DFT results

| crystal | symmetry | theory | result |
|---|---|---|---|
| Al2PtRu2IrMn2 | P-4m2 | HSEsol | volume of the unit cell 107.5 Å³; number of atoms in the cell 8; volume per atom 13.43 Å³ |
| Al3Ni | I4/mmm | PBEsol | unit cell volume (Z = 2) 111.2 Å³; volume per atom 13.89 Å³ |
| 3R-NbS2 | - | LDA | unit cell volume (hexagonal axes, Z = 3) 163.2 Å³ |
| NiGeTe | P2_1/c | r²SCAN | unit cell volume 228.7 Å³; number of atoms in the cell 12 |
| LiBaAs | P63/mmc | PBE | cell volume V 164.9 Å³; number of formula units Z 2; volume per atom 27.48 Å³ |
| KRbCs4P2 | P-62m | HSE06 | volume of the conventional unit cell 1040 Å³; number of formula units Z 3 |
| InAl4As3Sb2 | C2 | HSE06 | volume of the conventional unit cell (20 atoms) 524.4 Å³; volume per atom 26.22 Å³ |
| Ga3S4 | P-43m | r2SCAN+rVV10 | conventional cell volume 154.0 Å³; number of formula units Z 1 |
| Si3GeC2O4 | C2 | PBE+D3(BJ) | unit cell volume 221.8 Å³; number of formula units Z 2 |
| Ba2H3Br | P-3m1 | PBEsol | cell volume (Z = 1) 124.4 Å³; volume per atom 20.74 Å³ |
| B2PAs | P3m1 | SCAN | volume of the conventional unit cell 50.42 Å³; number of atoms in the cell 4 |
| CoLiO2 | P4/mmm | PBE | unit cell volume (Z = 1) 32.87 Å³ |
| Au3AlTh2 | P-6m2 | r²SCAN | conventional cell volume (Z = 1) 137.1 Å³ |
| SnCd2GeAs4 | I-4 | HSE06 | cell volume V 429.0 Å³; number of formula units Z 2 |
| Zr3Ba4O8Se2 | I4/mmm | r²SCAN | volume of the unit cell 610.6 Å³; number of formula units Z 2; volume per atom 17.96 Å³ |
| Ag2PdMo | P2_1/m | r²SCAN | unit cell volume 781.4 Å³; number of formula units Z 12 |